First-principles data

When holes in orthorhombic La₃BiO₇ [Cmcm, #63] is calculated with HSE06 with spin–orbit coupling, the highest power factor over relaxation time (300 K) is 8.0 ×10¹⁰ W/(m K² s), the highest power factor over relaxation time (600 K) is 18 ×10¹⁰ W/(m K² s) and the highest power factor over relaxation time (900 K) is 22 ×10¹⁰ W/(m K² s).

When rhombohedral Ba₂Pd₆SiSb [R3̄m, #166] is calculated with DFT-r2SCAN, the bulk modulus is 85 GPa.

When monoclinic Ag₂CuGaF₆ [P2₁/c, #14] is calculated with DFT-r2SCAN, the magnetisation is 0.012 T and the spin polarisation at Fermi level is -87 %.

We ran DFT-HSE06 on the (110) face of monoclinic Be₂Ge₂As₃P [C2, #5] (terminated by a half layer of As, with Be, As and Ge beneath, from the bulk band edges) and found that its surface electron affinity is 3.46 eV.

We ran DFT-PBEsol on In2CF2 [P-3m1] and found that its volume is 13.1 Å³ per atom.

We ran DFT-PBEsol on tetragonal ZnIn₂Se₄ [P4̄2m, #111] and found that its hole mass (harmonic mean over directions) is 0.253 m_e, its shear modulus (Hill average) is 20.36 GPa, its Young's modulus (Hill average) is 51.93 GPa, its elastic constant C11 is 54.68 GPa and its elastic constant C12 is 30.29 GPa.

We ran DFT-r2SCAN on hexagonal MgPdGa [P6̄m2, #187] and found that its field gradient Vzz (Mg) is 0.20 ×10²¹ V/m², its field gradient's asymmetry (Mg) is 0.00, its quadrupole coupling size (Mg) is 0.967 MHz, its highest NQR line (Mg) is 0.290 MHz, its field gradient Vzz (Pd) is 1.59 ×10²¹ V/m² and its field gradient's asymmetry (Pd) is 0.00.

We ran r2SCAN+rVV10 on Cu(001)/LiCl(001) and found that its spacing is 2.79 Å.

We ran r2SCAN+rVV10 on monoclinic CuCrTe₄ [C2/m, #12] and found that its states at the Fermi level per eV per atom of its element (Cu 3d) is 0.075, its states at the Fermi level per eV per atom of its element (Cr 3d) is 0.14, its states at the Fermi level per eV per atom of its element (Te 5s) is 0.012 and its states at the Fermi level per eV per atom of its element (Te 5p) is 0.26.

We ran DFT-r2SCAN on triclinic AgCuHgGeTe₄ [P1, #1] (remark: doubtful: it includes the strain energy of another functional's geometry) and found that its energy relative to the I-4 order is 32.95 meV/atom.

When rhombohedral Y₃Mn₂Ni₇ [R3̄m, #166] is calculated with DFT-r2SCAN, the electrons per atom (filled shells, Y 4d) is 2.3, the band centre from the Fermi level (filled shells, Y 4d) is -2.47 eV, the electrons per atom (filled shells, Mn 3d) is 5.7, the band centre from the Fermi level (filled shells, Mn 3d) is -2.78 eV, the electrons per atom (filled shells, Ni 3d) is 8.8 and the band centre from the Fermi level (filled shells, Ni 3d) is -1.95 eV.

When a (010) film of Au₅Cu (thickness ≈ 8 Å, indexed as {11-20} in the underlying hexagonal cell) is calculated with HISS, the calculated band gap is 0.00 eV.